First-principles data

r2SCAN+rVV10 with HSE06 band edges predicts that Fm-3m Ni(100) on Fd-3m Ge(100) (remark: this method failed a lab check: a barrier's change between two metals on one substrate) has a φBn of 0.66 eV and a φBp of 0.01 eV. Experimentally, Ni on Ge has a Schottky barrier for electrons of 0.482 eV (n-type, photoelectric).
r2SCAN with HSE06 band edges predicts that a TaSi2/CdS(000-1) stack (remark: this method failed a lab check: a barrier's change between two contacts on one III–V crystal; this method failed a lab check: a barrier's change between two nitrides or other such compounds on Si or Ge) has a φBn of 0.20 eV and a φBp of 1.97 eV.
r2SCAN with HSE06 band edges gives a Zr2Ni/GaSb(100) stack (remark: this method failed its lab check) a φBn of 0.31 eV and a φBp of 0.23 eV.
r2SCAN with HSE06 band edges predicts that Pd3P on SiGe(001) (remark: this method failed its lab check) has a φBn of 0.70 eV and a φBp of 0.33 eV.
r2SCAN with HSE06 band edges predicts that CoSi on Si(111) has a φBn of 0.52 eV and a φBp of 0.60 eV. Experiment gives CoSi on Si a Schottky barrier for electrons of 0.68 eV (n-type Si) and a Schottky barrier for holes of 0.38 eV (p-type).
r2SCAN with HSE06 band edges predicts that Sr on AlP(001) (remark: this method failed a lab check: a barrier's change between two contacts on one III–V crystal; this method failed a lab check: a barrier's change between two nitrides or other such compounds on Si or Ge) has a φBn of 0.31 eV and a φBp of 1.95 eV.
r2SCAN with hybrid band edges predicts that Mg0.6Al0.4O1.2 on 3C-SiC (remark: a learned potential made the glass; this method failed its lab check) has a ΔEc (insulator minus the semiconductor) of 2.461 eV and a ΔEv (barrier for holes from the semiconductor into the insulator) of 1.717 eV.
r2SCAN+rVV10 with HSE06 band edges predicts that Ti5Si4(100) (P4_12_12)/LuVO4(100) (I4_1/amd) (remark: this method failed a lab check: a barrier's change between two metals on one substrate) has a φBn of 0.50 eV and a φBp of 3.92 eV.